DFT results

[r2SCAN] tetragonal Ru2CoMgC [P4/mmm]: interband part of Im ε(ω) at a photon energy of 0.5 eV = 43, interband part of Im ε(ω) at a photon energy of 0.75 eV = 47, interband part of Im ε(ω) at a photon energy of 1 eV = 39, interband part of Im ε(ω) at a photon energy of 1.25 eV = 33, interband part of Im ε(ω) at a photon energy of 1.5 eV = 25, interband part of Im ε(ω) at a photon energy of 2 eV = 20
[r2SCAN] Ni31Si12 [P321]: interband part of Im ε(ω) at a photon energy of 3 eV = 9.3, interband part of Im ε(ω) at a photon energy of 5 eV = 8.6
[r2SCAN] Ca4Rh2Ag [I4/mmm]: interband part of Im ε(ω) at a photon energy of 0.5 eV = 36, interband part of Im ε(ω) at a photon energy of 0.75 eV = 38, interband part of Im ε(ω) at a photon energy of 1 eV = 24, interband part of Im ε(ω) at a photon energy of 1.25 eV = 27, interband part of Im ε(ω) at a photon energy of 1.5 eV = 16, interband part of Im ε(ω) at a photon energy of 2 eV = 11
[r2SCAN] orthorhombic Ti2Zr [Cmcm]: interband part of Im ε(ω) at a photon energy of 3 eV = 16, interband part of Im ε(ω) at a photon energy of 5 eV = 7.9
[r2SCAN] Ag5Zn [R-3c]: interband part of Im ε(ω) at a photon energy of 0.5 eV = 48, interband part of Im ε(ω) at a photon energy of 0.75 eV = 21, interband part of Im ε(ω) at a photon energy of 1 eV = 21, interband part of Im ε(ω) at a photon energy of 1.25 eV = 21, interband part of Im ε(ω) at a photon energy of 1.5 eV = 13, interband part of Im ε(ω) at a photon energy of 2 eV = 3.7
[r2SCAN] rhombohedral AlGa4Zn2 [R-3m]: interband part of Im ε(ω) at a photon energy of 0.5 eV = 231, interband part of Im ε(ω) at a photon energy of 0.75 eV = 144, interband part of Im ε(ω) at a photon energy of 1 eV = 79, interband part of Im ε(ω) at a photon energy of 1.25 eV = 49, interband part of Im ε(ω) at a photon energy of 1.5 eV = 32, interband part of Im ε(ω) at a photon energy of 2 eV = 15
[r2SCAN] orthorhombic AlZnAuTi [Pmmm]: interband part of Im ε(ω) at a photon energy of 3 eV = 11, interband part of Im ε(ω) at a photon energy of 5 eV = 13
[r2SCAN] orthorhombic Pt2RhFe [Cmmm]: interband part of Im ε(ω) at a photon energy of 0.5 eV = 78, interband part of Im ε(ω) at a photon energy of 0.75 eV = 53, interband part of Im ε(ω) at a photon energy of 1 eV = 42, interband part of Im ε(ω) at a photon energy of 1.25 eV = 44, interband part of Im ε(ω) at a photon energy of 1.5 eV = 41, interband part of Im ε(ω) at a photon energy of 2 eV = 29